Simulation summary

## HgIn4P4S [R3m], O on P's site, site 3a at 0 0 0.05
HSE06 results
transition level above valence band (+1/0): 1.17 eV
transition level below conduction band (+1/0): 0.00 eV

## AlAsSeZn [R3m, No. 160], V(Se)
HSE06 results
remark: further charges may be stable
transition level above valence band (+2/0): 1.03 eV
transition level below conduction band (+2/0): 1.38 eV
transition level above valence band (0/-2): 2.01 eV
transition level below conduction band (0/-2): 0.40 eV

## Al2(CN2)3 [R-3c], interstitial Al
HSE06 results
transition level above valence band (+3/+1): 2.17 eV
transition level below conduction band (+3/+1): 2.00 eV
transition level above valence band (+1/-1): 2.96 eV
transition level below conduction band (+1/-1): 1.22 eV
transition level above valence band (-1/-3): 3.74 eV
transition level below conduction band (-1/-3): 0.43 eV

## rutile O2Sn [P42/mnm, No. 136], nearest-neighbor N(O)–In(Sn) pair
r2SCAN results
transition level above valence band (+3/-1): 0.49 eV

## Cd2GeSiP4 [I-4], Si vacancy
HSE06 results
remark: further charges may be stable
transition level above valence band (+2/0): 0.43 eV
transition level below conduction band (+2/0): 1.66 eV
transition level above valence band (0/-2): 1.69 eV
transition level below conduction band (0/-2): 0.39 eV
transition level above valence band (-2/-4): 2.05 eV
transition level below conduction band (-2/-4): 0.03 eV

## Ca(OH)Cl [P63mc], Li on Ca's site
r²SCAN with HSE06 band edges results
transition level above valence band (+1/-1): 1.16 eV
transition level below conduction band (+1/-1): 5.73 eV

## Al2Ca2O5 [Fmmm, No. 69], Al(i)
r²SCAN with HSE06 band edges results
remark: further charges may be stable
transition level above valence band (+3/+1): 4.35 eV
transition level below conduction band (+3/+1): 0.81 eV

## Cd3S2Te [Fdd2, No. 43], S(Cd), on the 16b lattice site at 0.02, 0.08, 0.51
HSE06 results
remark: further charges may be stable
transition level above valence band (+2/+1): 0.15 eV
transition level below conduction band (+2/+1): 1.52 eV
transition level above valence band (+1/0): 0.25 eV
transition level below conduction band (+1/0): 1.42 eV
transition level above valence band (0/-1): 1.32 eV
transition level below conduction band (0/-1): 0.35 eV

## Bi6CaO20V4 [P-1, No. 2], vanadium-on-bismuth antisite, site multiplicity 2, Wyckoff letter i, coordinates 0.2, 0.71, 0.67
HSE06 results
transition level above valence band (+2/+1): 1.56 eV
transition level below conduction band (+2/+1): 2.42 eV
transition level above valence band (+1/0): 2.30 eV
transition level below conduction band (+1/0): 1.68 eV
transition level above valence band (0/-2): 3.21 eV
transition level below conduction band (0/-2): 0.78 eV

## AsCdPSi [Cc, No. 9], V(Si)
HSE06 results
remark: further charges may be stable
transition level above valence band (-2/-4): 1.53 eV
transition level below conduction band (-2/-4): 0.29 eV

## amorphous Al25Hf12.5O62.5, Zr(Hf), mean value for the sites sampled
HSE06 results
remark: this method failed its lab check; a learned potential made the glass; the carrier often lies away from the defect
transition level above valence band (+1/0): 0.79 eV
transition level below conduction band (+1/0): 4.94 eV

## ordered Hf0.5Zr0.5O2 [Pc, No. 7], nearest-neighbor Ti(Hf)–Sc(Hf) pair, ordered alloy structure
HSE06 results
transition level above valence band (0/-1): 0.77 eV
transition level below conduction band (0/-1): 4.81 eV
transition level above valence band (-1/-2): 3.90 eV
transition level below conduction band (-1/-2): 1.69 eV
transition level above valence band (-2/-3): 5.22 eV
transition level below conduction band (-2/-3): 0.36 eV

## ordered SrSe0.2S0.8 [C2/m, No. 12], F(Se)
DD-RSH-CAM results
remark: further charges may be stable
transition level above valence band (+1/0): 4.02 eV
transition level below conduction band (+1/0): 0.05 eV

## Y2O2Te [I4/mmm], O vacancy
DD-RSH-CAM results
remark: further charges may be stable
transition level above valence band (+2/+1): 0.64 eV
transition level below conduction band (+2/+1): 1.29 eV
transition level above valence band (+1/0): 1.53 eV
transition level below conduction band (+1/0): 0.40 eV

## Cu3TaTe4 [P-43m], W on Ta's site
HSE06 results
transition level above valence band (+1/0): 1.03 eV
transition level below conduction band (+1/0): 0.69 eV
transition level above valence band (0/-1): 1.54 eV
transition level below conduction band (0/-1): 0.18 eV

## monoclinic HfO2 [P21/c, No. 14], nearest-neighbor V(O)–Ti(Hf) pair
HSE06 results
transition level above valence band (+2/+1): 3.08 eV
transition level below conduction band (+2/+1): 2.61 eV
transition level above valence band (+1/0): 4.17 eV
transition level below conduction band (+1/0): 1.52 eV
transition level above valence band (0/-1): 4.48 eV
transition level below conduction band (0/-1): 1.21 eV

## wurtzite AlN [P63mc, No. 186], nearest-neighbor Ga(Al)–C(N) pair
PBE0 results
remark: C_N–Ga_Al(+5) may not be converged
transition level above valence band (+5/+1): 0.78 eV

## Ag2Ga2Se3Te [C2, No. 5], F(Se), 4c site (0.25, 0.23, 0.29)
r²SCAN+rVV10 with HSE06 band edges results
transition level above valence band (+1/-1): 0.89 eV
transition level below conduction band (+1/-1): 0.48 eV

## Al11NO15 [P1, No. 1], N(i)
HSE06 results
remark: further charges may be stable
transition level above valence band (+1/0): 2.61 eV
transition level below conduction band (+1/0): 3.35 eV

## δ′-SrSiO3 [P21/c], Si vacancy, site 4e at 0.16 0.09 0.41
HSE06 results
transition level above valence band (+2/+1): 0.73 eV
transition level below conduction band (+2/+1): 5.77 eV
transition level above valence band (+1/0): 1.20 eV
transition level below conduction band (+1/0): 5.31 eV
transition level above valence band (0/-1): 1.87 eV
transition level below conduction band (0/-1): 4.63 eV

## SrGa2Si2O8 [C2/c], Li on Sr's site
r²SCAN with HSE06 band edges results
remark: further charges may be stable
transition level above valence band (0/-1): 1.83 eV
transition level below conduction band (0/-1): 4.03 eV

## Ca2PdO4 [Pbam], Ca vacancy
HSE06 results
transition level above valence band (0/-1): 0.42 eV
transition level below conduction band (0/-1): 2.02 eV
transition level above valence band (-1/-2): 0.97 eV
transition level below conduction band (-1/-2): 1.47 eV

## O6Sc3Y [Ia-3, No. 206], O(i)
HSE06 results
transition level above valence band (+2/+1): 0.59 eV
transition level below conduction band (+2/+1): 4.84 eV
transition level above valence band (+1/0): 0.86 eV
transition level below conduction band (+1/0): 4.57 eV
transition level above valence band (0/-2): 1.97 eV
transition level below conduction band (0/-2): 3.46 eV

## AlO6ScTe [P-31c, No. 163], Sb(Te)
r²SCAN with HSE06 band edges results
remark: further charges may be stable
transition level above valence band (0/-1): 1.33 eV
transition level below conduction band (0/-1): 3.96 eV

## SrMgB2O5 [P21/c], Al on Mg's site
HSE06 results
transition level above valence band (+1/-1): 5.40 eV
transition level below conduction band (+1/-1): 1.22 eV

## Ge2P2S6 [Pc], S vacancy, site 2a at 0.97 0.23 0.55
r²SCAN+rVV10 with HSE06 band edges results
remark: further charges may be stable
transition level above valence band (+2/+1): 0.13 eV
transition level below conduction band (+2/+1): 2.76 eV
transition level above valence band (+1/0): 0.29 eV
transition level below conduction band (+1/0): 2.60 eV
transition level above valence band (0/-1): 2.33 eV
transition level below conduction band (0/-1): 0.56 eV

## reidite (O4SiZr), V(O)
r²SCAN with HSE06 band edges results
transition level above valence band (+2/0): 3.77 eV
transition level below conduction band (+2/0): 2.21 eV
transition level above valence band (0/-1): 5.28 eV
transition level below conduction band (0/-1): 0.70 eV
transition level above valence band (-1/-2): 5.97 eV
transition level below conduction band (-1/-2): 0.01 eV

## defect chalcopyrite Ga2Te4Zn, Mg(Ga), 2c site (0, 0.5, 0.25)
HSE06 results
transition level above valence band (0/-1): 0.05 eV
transition level below conduction band (0/-1): 1.76 eV

## ZrO2 [P42/nmc], Ni on Zr's site
r²SCAN with HSE06 band edges results
remark: further charges may be stable
transition level above valence band (-1/-2): 2.32 eV
transition level below conduction band (-1/-2): 3.39 eV

## CsTmZnSe3 [Cmcm], Tm on Zn's site
DD-RSH-CAM results
remark: further charges may be stable; 4f levels left out
transition level above valence band (+1/0): 3.03 eV
transition level below conduction band (+1/0): 0.63 eV
transition level above valence band (0/-1): 3.61 eV
transition level below conduction band (0/-1): 0.05 eV

## zinc-blende SZn, Fe(Zn)
r²SCAN with HSE06 band edges results
transition level above valence band (+1/0): 1.09 eV
transition level below conduction band (+1/0): 2.29 eV
transition level above valence band (0/-1): 2.88 eV
transition level below conduction band (0/-1): 0.49 eV
measured: SZn (phase not stated): defect level above the valence band 1.75 eV (for Fe, single donor (0/+))

## Ag2GaInSe2Te2 [C2, No. 5], V(Se)
HSE06 results
remark: further charges may be stable
transition level above valence band (+2/0): 0.41 eV
transition level below conduction band (+2/0): 0.74 eV